{"compound": "ZrTe₂ (zirconium ditelluride)", "space_group": "Fd-3m", "method": "DFT (PBEsol)", "unit cell volume (Z = 16) [Å³]": 1430}
{"compound": "Zn₂SiTe₄", "space_group": "I-4", "method": "HSE06 hybrid DFT", "unit cell volume (Z = 2) [Å³]": 417.3}
{"compound": "CuFe₂V₃O₁₂", "space_group": "P-1", "method": "r2SCAN+U", "unit cell volume (Z = 2) [Å³]": 466.6}
{"compound": "MgZnSe₂", "space_group": "P3m1", "method": "DFT-LDA", "unit cell volume (4 atoms) [Å³]": 93.44}
{"compound": "Co₃Pt₂PdNi₂", "space_group": "Pmmm", "method": "MACE-MPA-0 (machine-learned potential)", "unit cell volume (8 atoms) [Å³]": 103.2}
{"compound": "Ga₂Al₂SiO₈", "space_group": "C2/m", "method": "SevenNet-0 (machine-learned potential)", "unit cell volume [Å³]": 265.6, "number of atoms in the cell": 26, "volume per atom [Å³]": 10.22}
{"compound": "NiPd₂CuSn₄", "space_group": "C2/m", "method": "DFT (PBEsol)", "unit cell volume (16 atoms) [Å³]": 297.6}
{"compound": "KTiF₅", "space_group": "P4/m", "method": "r2SCAN meta-GGA", "unit cell volume [Å³]": 115.1, "number of formula units Z": 1}
{"compound": "Zr6AlGa2C3", "space_group": "C2/m", "method": "HSE06 hybrid DFT", "unit cell volume [Å³]": 406.1, "number of formula units Z": 2}
{"compound": "CoAgSi₂", "space_group": "Pmn2₁", "method": "DFT (PBEsol)", "unit cell volume [Å³]": 109.8, "number of formula units Z": 2}
{"compound": "wurtzite AlN", "space_group": "P63mc", "method": "HSE06 hybrid DFT", "unit cell volume (4 atoms) [Å³]": 41.48, "volume per atom [Å³]": 10.37}
{"compound": "Ca₈Y", "space_group": "I4/mmm", "method": "r2SCAN meta-GGA", "unit cell volume [Å³]": 751.7, "number of atoms in the cell": 18}